Calculated properties

cubic Ba2GaNbO6 (Fm-3m), Mg_Ga center | r²SCAN with HSE06 band edges | unpaired electrons (charge +1): 0.00 | unpaired electrons (charge 0): 1 | unpaired electrons (charge -1): 0.00
pyrite-type FeSe2, N_Se center | r²SCAN with HSE06 band edges | unpaired electrons (charge +2): 3 | unpaired electrons (charge 0): 1 | unpaired electrons (charge -1): 0.00